Formula, Symmetry, Method, Remark, Result
Sc5 Si3, #193, PET-OMat-S (machine-learned potential), -, unit cell volume 314.4 Å³; number of atoms in the cell 16
cubic potassium tantalate, -, PBE, -, unit cell volume (Z = 1) 65.38 Å³
Al2 Ge4 Sr3, #12, r²SCAN, -, unit cell volume (Z = 2) 456.1 Å³
4H-SnS2, P63mc, PBEsol+D3(BJ), doubtful: it relaxed to a cell whose proportions differ from the given one's by over 8%, unit-cell volume 126.9 Å³; number of atoms in the cell 6; volume per atom 21.15 Å³
Ca1 Cu1 F1 Te1, #129, vdW-DF3-opt2, -, conventional cell volume (Z = 2) 148.8 Å³
Li1 Na2 Sb1, #63, PBE, -, volume of the unit cell 435.2 Å³; number of atoms in the cell 16
Au1 Nb1 Zn1, #216, HSE06, -, cell volume 225.4 Å³; number of formula units Z 4; volume per atom 18.78 Å³
As2 Ga3 In1 N2, #6, PBEsol, -, conventional cell volume (8 atoms) 136.0 Å³
O6 Ru2 W1, #136, HSE06, -, unit cell volume 192.8 Å³; number of formula units Z 2; volume per atom 10.71 Å³
Na2LiNb2O6, R-3, r²SCAN, -, "unit cell volume (hexagonal axes, 33 atoms) 392.4 Å³"
Au1 Ba4 Mg2 Pd1 Sn4, #44, HSE06, -, volume of the conventional unit cell 803.7 Å³; number of atoms in the cell 24
Ga7 Se10, #5, r²SCAN+rVV10, -, unit cell volume 1780 Å³; number of atoms in the cell 68; volume per atom 26.17 Å³
Bi4Se4I3Br, Pm, MS2, -, unit cell volume 398.9 Å³; number of atoms in the cell 12
F6 K2 Mg1 Zn1, #225, LDA, -, unit cell volume 496.1 Å³; number of formula units Z 4
Mn2 Ni3 O7, #36, PBE+U, -, unit cell volume 526.1 Å³; number of formula units Z 4
Au1 Pb4 Rh1, #97, PET-OMat-S (machine-learned potential), -, unit-cell volume (12 atoms) 296.2 Å³; volume per atom 24.68 Å³